Computed values

crystal, space group, theory, result
LiTeO3F, "C2/m, monoclinic", rVV10, cell volume 348.0 Å³; number of atoms in the cell 24
ZnPd2Ti, "P4/mmm, tetragonal", DFT-PBEsol, cell volume (4 atoms) 58.30 Å³; volume per atom 14.58 Å³
GaInNAs, "P3m1, trigonal", DFT-PBEsol, cell volume (Z = 1) 74.49 Å³; volume per atom 18.62 Å³
wulfenite (MoPbO4), "I41/a, tetragonal", AM05, cell volume (24 atoms) 352.7 Å³; volume per atom 14.70 Å³
AgMgZn, Cmcm, PET-OMAD-S (machine-learned potential), cell volume 413.1 Å³; number of atoms in the cell 24
TiMgGe2O7, "C2, monoclinic", hybrid DFT (HSE06), cell volume (Z = 2) 255.4 Å³
Pt5NiGeSi2, I-4m2, DFT-PBEsol, cell volume 273.4 Å³; number of formula units Z 2
MgCa2O3, "Pmn21, orthorhombic", DFT (r2SCAN), cell volume (Z = 12) 941.8 Å³
Ta2SrBa3O9, "P63/mmc, hexagonal", hybrid DFT (HSE06), cell volume (30 atoms) 498.9 Å³
Pb4SSe2Te, "P2/m, monoclinic", DFT-PBEsol, cell volume 232.1 Å³; number of formula units Z 1
In4P3Bi, "P-43m, cubic", revPBE0, cell volume (8 atoms) 229.6 Å³; volume per atom 28.70 Å³
SnZnAsP, "I212121, orthorhombic", r2SCANh, cell volume 380.6 Å³; number of atoms in the cell 16
AlInMgO4, "Imma, orthorhombic", r2SCAN+rVV10, cell volume 309.4 Å³; number of formula units Z 4
Hg2Zn2SeTe3, "P3m1, trigonal", hybrid DFT (HSE06), cell volume 245.6 Å³; number of atoms in the cell 8; volume per atom 30.70 Å³
K2Mg2S3O12, "P213, cubic", DFT (r2SCAN), cell volume (76 atoms) 978.1 Å³
BiRhHf, "Pnma, orthorhombic", r2SCAN+rVV10, cell volume (12 atoms) 249.8 Å³
Ir2InTe3, "P-3m1, trigonal", r2SCAN+rVV10, cell volume (12 atoms) 285.8 Å³
Ta2FeB2, P4/mbm, DFT (r2SCAN), cell volume (10 atoms) 112.6 Å³; volume per atom 11.26 Å³
Cu3Ba4O7, "I-43m, cubic", r2SCAN+U, cell volume 460.0 Å³; number of formula units Z 2
V2Lu, "P6/mmm, hexagonal", DFT (r2SCAN), cell volume (3 atoms) 53.22 Å³
Sc2Ge2O5, P-3m1, rVV10, cell volume (Z = 1) 120.0 Å³; volume per atom 13.33 Å³
SnO, "Pca21, orthorhombic", r2SCAN+rVV10, cell volume (8 atoms) 152.2 Å³
LiLa6Cu5Bi8, I-4, r2SCAN+rVV10, cell volume 1015 Å³; number of atoms in the cell 40
Bi2I4O13, "P212121, orthorhombic", r2SCAN+rVV10, cell volume (Z = 4) 1169 Å³
YOBr, "P4/nmm, tetragonal", r2SCAN+D4, cell volume 122.9 Å³; number of formula units Z 2
MgGeN2, "I-42d, tetragonal", PET-OMat-S (machine-learned potential), cell volume 193.3 Å³; number of atoms in the cell 16
NbWTiC3, "P3m1, trigonal", MACE-MPA-0 (machine-learned potential), cell volume 63.68 Å³; number of atoms in the cell 6; volume per atom 10.61 Å³
ZnGeAs2, "P-4m2, tetragonal", r2SCAN+rVV10, cell volume 89.03 Å³; number of formula units Z 1
RbCaBiF6, P-6, DFT (r2SCAN), cell volume (9 atoms) 130.1 Å³
Al4Pd5Y, "P4/mmm, tetragonal", DFT (r2SCAN), cell volume 154.6 Å³; number of atoms in the cell 10
vacancy-ordered double perovskite Cs2SnCl6, Fm-3m, PET-MAD-S 1.6 (machine-learned potential), cell volume 1148 Å³; number of atoms in the cell 36
Pd2Pt2GeSi3, "Pm, monoclinic", DFT (LDA), cell volume (8 atoms) 118.9 Å³